Ba6SrCa2Al6O18 (R-3m) (temperature: 600) was studied in r2SCAN meta-GGA, where its phonon thermal conductivity κph in the direction where it is highest, from the Boltzmann equation with r2SCAN at 600 K equals 1.19 W/m-K, its isotopically pure average lattice thermal conductivity at 600 K (r2SCAN, BTE) equals 1.16 W/m-K, its r2SCAN BTE 4ph share of heat-carrying phonon scattering at T = 600 K equals 20.0 %, its phonon mean-free-path at a normalised accumulated thermal conductivity of 0.5 at 600 K (Peierls–Boltzmann equation, r²SCAN) equals 9.9 nm, its r2SCAN-BTE κl ∥ a at 600 K equals 1.19 W/m-K and its κL along b at 600 K (r2SCAN, phonon BTE) equals 1.19 W/m-K.